Calculated properties

We ran r2SCAN meta-GGA on a random alloy of Fe0.75Mn0.25Al6 in Cmcm and found that its average magnitude of the local Fe spin moment (atomic spheres) is 0.17 Bohr magnetons and its average magnitude of the local Mn spin moment (atomic spheres) is 1.01 Bohr magnetons.
When a random mixed crystal of Pd₀.₄₉₂Rh₀.₅₀₈ in Fm3̄m is calculated with r2SCAN meta-GGA, the average magnitude of the local Rh spin moment (atomic spheres) is 0.64 Bohr magnetons and the average magnitude of the local Pd spin moment (atomic spheres) is 0.30 Bohr magnetons.